DFT results

crystal, symmetry, theory, result
Ti2GeWN6, #166, r2SCAN meta-GGA, ΔHf -0.58 eV atom⁻¹
Bi8In3Nb4PO28, #10, HSE06 hybrid DFT, maximum on-site magnetic moment 0.27 μ_B; magnetisation μ0M 0.04 T